Simulation summary

[r2SCAN + SOC] SrAl2Si2 (space group P-3m1) (remark: The undoped crystal's own electrons and holes change the coefficient by 10 μV/K or more up to 10²⁰ per cm³ at 300 K, up to 10²⁰ at 600 K and up to 10²¹ at 900 K, and the second set's often at heavier doping and lower temperature too. Those values, of which some even have their sign reversed, hang on the overlap, and on giving electrons and holes the same relaxation time. r2SCAN can close a real gap. HSE06 gives these bands no gap): σ_aa/τ at zero doping and T = 300 K = 35 ×10¹⁸ per Ω m s, σ_aa/τ at zero doping and T = 600 K = 41 ×10¹⁸ per Ω m s, σ_aa/τ at zero doping and T = 900 K = 50 ×10¹⁸ per Ω m s, undoped electrical conductivity over relaxation time along the c axis at room temperature = 10 ×10¹⁸ per Ω m s, undoped electrical conductivity over relaxation time along the c axis at 600 K = 13 ×10¹⁸ per Ω m s, undoped electrical conductivity over relaxation time along the c axis at 900 K = 16 ×10¹⁸ per Ω m s
[r2SCAN + SOC] Al5P3Se3 (space group Pmm2): σ_aa/τ at zero doping and T = 600 K = 5.8e-05 ×10¹⁸ per Ω m s, σ_aa/τ at zero doping and T = 900 K = 0.0063 ×10¹⁸ per Ω m s, σ_b/τ (undoped, 600 K) = 2.5e-05 ×10¹⁸ per Ω m s, σ_b/τ (undoped, 900 K) = 0.0021 ×10¹⁸ per Ω m s, undoped electrical conductivity over relaxation time along the c axis at 600 K = 3.3e-05 ×10¹⁸ per Ω m s, undoped electrical conductivity over relaxation time along the c axis at 900 K = 0.0030 ×10¹⁸ per Ω m s
[r2SCAN + SOC] WGe2 (space group I4/mmm) (remark: The undoped crystal's own electrons and holes change the coefficient by 10 μV/K or more up to 10²¹ per cm³ at 300 K, up to 10²¹ at 600 K and up to 10²¹ at 900 K, and the second set's often at heavier doping and lower temperature too. Those values, of which some even have their sign reversed, hang on the overlap, and on giving electrons and holes the same relaxation time. HSE06 gives these bands no gap): intrinsic electrical conductivity divided by the relaxation time at room temperature = 160 ×10¹⁸ per Ω m s, intrinsic electrical conductivity divided by the relaxation time at 600 K = 180 ×10¹⁸ per Ω m s, intrinsic electrical conductivity divided by the relaxation time at 900 K = 200 ×10¹⁸ per Ω m s
[r2SCAN + SOC] praseodymium pentaphosphide (space group P21/m, No. 11) (remark: The undoped crystal's own electrons and holes change the coefficient by 10 μV/K or more up to 10¹⁸ per cm³ at 300 K, up to 10²⁰ at 600 K and up to 10²⁰ at 900 K, and the second set's often at heavier doping and lower temperature too. Those values, of which some even have their sign reversed, hang on the gap, and on giving electrons and holes the same relaxation time. r2SCAN usually makes a gap too narrow. In the DFT code and without spin-orbit coupling, HSE06 gives these bands a gap of 0.53 eV): σ_3/τ (undoped, 300 K) = 0.060 ×10¹⁸ per Ω m s, σ_3/τ (undoped, 600 K) = 0.67 ×10¹⁸ per Ω m s, σ_3/τ (undoped, 900 K) = 2.0 ×10¹⁸ per Ω m s
[HSE06 + SOC] Ag2 Cd1 S2 Se2 Si1 (space group Fmm2, No. 42): intrinsic electrical conductivity divided by the relaxation time at 900 K = 0.00045 ×10¹⁸ per Ω m s
[HSE06 + SOC] magnesium antimonide (space group P-3m1, No. 164): σ_aa/τ at zero doping and T = 300 K = 0.00015 ×10¹⁸ per Ω m s, σ_aa/τ at zero doping and T = 600 K = 0.049 ×10¹⁸ per Ω m s, σ_aa/τ at zero doping and T = 900 K = 0.46 ×10¹⁸ per Ω m s, undoped electrical conductivity over relaxation time along the c axis at room temperature = 0.00034 ×10¹⁸ per Ω m s, undoped electrical conductivity over relaxation time along the c axis at 600 K = 0.10 ×10¹⁸ per Ω m s, undoped electrical conductivity over relaxation time along the c axis at 900 K = 0.81 ×10¹⁸ per Ω m s
[r2SCAN + SOC] Bi2 Ca1 O5 (space group Cmcm, No. 63) (remark: The undoped crystal's own electrons and holes change the coefficient by 10 μV/K or more up to 10²¹ per cm³ at 300 K, up to 10²¹ at 600 K and up to 10²¹ at 900 K, and the second set's often at heavier doping and lower temperature too. Those values, of which some even have their sign reversed, hang on the overlap, and on giving electrons and holes the same relaxation time. r2SCAN can close a real gap. HSE06 gives these bands no gap): intrinsic electrical conductivity divided by the relaxation time at room temperature = 180 ×10¹⁸ per Ω m s, intrinsic electrical conductivity divided by the relaxation time at 600 K = 170 ×10¹⁸ per Ω m s, intrinsic electrical conductivity divided by the relaxation time at 900 K = 170 ×10¹⁸ per Ω m s
[HSE06 + SOC] Ga1 La1 Mg1 (space group P-62m, No. 189): intrinsic electrical conductivity divided by the relaxation time at room temperature = 22 ×10¹⁸ per Ω m s, intrinsic electrical conductivity divided by the relaxation time at 600 K = 26 ×10¹⁸ per Ω m s, intrinsic electrical conductivity divided by the relaxation time at 900 K = 33 ×10¹⁸ per Ω m s